Simulation summary

At the DFT (PBEsol) level, FeLaBa$_{2}$O$_{6}$ in Fm$\bar{3}$m shows a largest atomic spin magnetic moment of 2.372 μ_B.
According to r²SCAN+SOC, Gd$_{2}$Si$_{2}$O$_{7}$ in C2/m (+0.75% biaxial strain in the (100) plane) has a largest atomic spin magnetic moment of 6.732 μ_B and a largest magnitude of the atomic orbital moment μ$_{L}$ of 0.004 μ_B.